| Crystal | Space group | System | Functional | Remark | Result |
|---|---|---|---|---|---|
| SnPbSr2O6 | P21/c, no. 14 | - | DFT-PBEsol | - | minimum optical phonon frequency ω_min at the Γ point (imaginary modes negative) 77.13 1/cm; mean electronic dielectric constant ε∞ 5.476; direction-averaged n(0) 2.340 |
| NbFeBa2O6 | Fm-3m, no. 225 | T = 600 K | r2SCAN+U | - | phonon frequency at which cumulative κ_lat reaches 50% of the total 86 1/cm; phonon frequency at which cumulative κ_lat reaches 90% of the total 298 1/cm |
| PuCa2Cs3O6 | C2/m, no. 12 | - | DFT-r2SCAN | - | Nv at 300 K 3.4e+20 cm^-3; valence-band separation Ev1 − Ev2 within the VBM spin channel 0.01 eV; energy offset to the valence-band maximum of the other spin channel 1.36 eV |
| ZnTe(110) (F-43m)/ZrSe3(001) (P21/m) junction | - | - | r2SCAN+rVV10 | - | interface separation energy 0.200 J m-2; minimum interfacial distance 3.66 Å; interfacial dipole energy 0.0400 eV |
| calcite-type CrBO3 | - | (01-12)-oriented surface, terminated by half a plane of BO over O, from the bulk band edges | DFT-HSE06 | - | surface electron affinity 4.57 eV |
| Al2CN | R-3m | - | DFT-r2SCAN | - | magnetization M 0.00 μ_B/atom |
| Tl3Dy5 | I4/mcm, no. 140 | - | DFT-r2SCAN | 4f moments left out | magnetization M 0.00 μ_B/atom |
| AlMo | Fd-3m, no. 227 | - | DFT-r2SCAN | - | real permittivity ε′ at 633 nm -7.3; imaginary part of the dielectric function at 633 nm 20 |